formula; symmetry; system; method; remark; result
BaNbO6Sb; P-31c, No. 163; Nb-site Ti; HSE06; -; "transition level ε(+/0) measured from the VBM 0.89 eV; transition level ε(+/0) measured down from the CBM 3.32 eV; transition level ε(0/-) measured from the VBM 1.26 eV; transition level ε(0/-) measured down from the CBM 2.95 eV"
barium silver bismuth selenide BaAgBiSe3; P2_1/m, No. 11; hole-type charge carriers; HSE06 + spin-orbit coupling; -; "thermopower S with 1e+18 carriers/cm³ at 900 K 313 μV K⁻¹; thermopower S with 1e+19 carriers/cm³ at 900 K 478 μV K⁻¹; thermopower S with 1e+20 carriers/cm³ at 900 K 286 μV K⁻¹; thermopower S with 1e+21 carriers/cm³ at 900 K 98 μV K⁻¹"
lead gallium aluminum sulfide PbGaAlS4; P4/nbm, No. 125; -; LDA; without LO-TO splitting; highest Γ-point phonon frequency 474 cm⁻¹
YSn; Cmcm; -; r2SCAN; -; bulk modulus K 68 GPa
ordered Ag2Te0.5Se2.5; I4/m, No. 87; Se-site Cl (next to 5 Ag and 1 Te), on 1 of 15 sublattice sites; PBEsol; -; electronic DOS in a window of about ±0.4 eV centered on the Fermi energy 0.416 states/eV per atom
Cl4K2S; I4/mmm, No. 139; -; HSE06; -; calculated bandgap 3.43 eV
PmRb3Sb2Te6; C2/m, No. 12; -; r²SCAN+rVV10; -; formation energy -0.96 eV atom⁻¹
Ca-Ga-Al compound CaGaAl; Pnma, No. 62; -; r2SCAN; -; "principal component of the electric field gradient at the calcium site 0.87 ×10²¹ V/m²; asymmetry parameter of the electric field gradient at Ca 0.18; abs(C_Q) for Ca 0.854 MHz; highest NQR transition frequency for Ca 0.182 MHz; principal component of the electric field gradient at the gallium site 1.66 ×10²¹ V/m²; asymmetry parameter of the electric field gradient at Ga 0.20"
AsBe2K2P; P-6m2, No. 187; -; PBEsol; -; lowest Γ-point phonon frequency excluding acoustic modes (imaginary reported as negative) 73.03 cm⁻¹
GeMnO; P1, No. 1; -; r2SCAN; -; calculated bandgap 0.00 eV
Ca-Zn-Sn compound CaZnSn; F-43m, No. 216; -; PBEsol; -; "a 6.598 Å; mass per unit volume 5.184 g cm⁻³; mean nearest-neighbour distance 2.857 Å"
manganese(II) fluorosulfate; P-3, No. 147; -; r²SCAN+U+rVV10; -; "⟨V_Bader⟩(Mn) 9.8 Å^3; ⟨V_Bader⟩(S) 3.6 Å^3; ⟨V_Bader⟩(O) 16.2 Å^3; ⟨V_Bader⟩(F) 15.0 Å^3"
AsF5ORb2; I4mm, No. 107; -1% biaxial strain parallel to (110); r2SCAN; -; "lowest Γ-point phonon frequency excluding acoustic modes (imaginary reported as negative) 65.76 cm⁻¹; average ε_∞ 2.053; static refractive index n(0) averaged over directions 1.433"
CoAsO4; I41md; at 600 K; r²SCAN+U; -; "heat-carrier mean free path (median) 27 nm; median group velocity v_g of the heat carriers 5.0 km s⁻¹; κ-weighted median phonon relaxation time 5.4 ps"
Heusler Cu2TiIn; Fm-3m; -; r2SCAN; without LO-TO splitting; highest Γ-point phonon frequency 221 cm⁻¹
calcium tin antimonide Ca5Sn2Sb; Fmmm, No. 69; Sn-site Pb, on 1 of 8 sublattice sites; LDA; -; electronic DOS in a window of about ±0.4 eV centered on the Fermi energy 0.345 states/eV per atom
Na-Ca-Ga compound NaCa2Ga4; Immm, No. 71; -1.5% biaxial strain parallel to (100); PBEsol; -; "electronic DOS in a window of about ±0.2 eV centered on the Fermi energy 0.444 states/eV per atom; average in-plane normal stress (+ tensile, − compressive) -1.361 GPa"
BaCuSe2TeY; Cmcm, No. 63; -; r²SCAN + spin-orbit coupling; The undoped crystal's own electrons and holes change the coefficient by 10 μV/K or more up to 10¹⁸ per cm³ at 900 K, and the second set's often at heavier doping and lower temperature too. Those values hang on the gap, and on giving electrons and holes the same relaxation time. r2SCAN usually makes a gap too narrow. HSE06 gives these bands a gap of 1.32 eV; "thermopower S (undoped, a direction, 900 K) -63 μV K⁻¹; Seebeck tensor component S_bb at 600 K without doping -532 μV K⁻¹; Seebeck tensor component S_bb at 900 K without doping -456 μV K⁻¹; undoped c-axis Seebeck coefficient at 600 K 192 μV K⁻¹; undoped c-axis Seebeck coefficient at 900 K 122 μV K⁻¹"
yttrium platinum silicide YPtSi3; P2/m, No. 10; -; r2SCAN; -; "Fermi-level DOS including spin-orbit effects 0.21 per eV per atom; E_coh with spin-orbit coupling 5.45 eV atom⁻¹"
Au-Ag-Cu-In compound AuAgCu2In2; P3m1, No. 156; -; PBEsol+SOC; -; electronic DOS in a window of about ±0.2 eV centered on the Fermi energy 0.246 states/eV per atom
O6Rb2TeW; R3m, No. 160; (11-20) slab; r2SCAN; -; surface energy σ 0.18 J m⁻²
Pt3PdFe4; P4mm; -; r2SCAN; -; average volume per atom 13.8 Å³ per atom
copper arsenide Cu4As; I4/m, No. 87; -; r2SCAN; -; "interband ε_2 at 0.5 eV 35; interband ε_2 at 0.75 eV 60; interband ε_2 at 1 eV 38; interband ε_2 at 1.25 eV 31; interband ε_2 at 1.5 eV 29; interband ε_2 at 2 eV 20"
barium platinum bismuth nitride Ba2PtBiN; P4/mmm, No. 123; -; r²SCAN+rVV10; -; "unscreened Drude ħω_p 4.31 eV; smallest principal value of unscreened ħω_p 0.93 eV; lowest plasmon frequency 9.88 eV; solar absorptance at zero transmittance 54 %; width of the photon-energy range with hyperbolic dispersion 2.00 eV"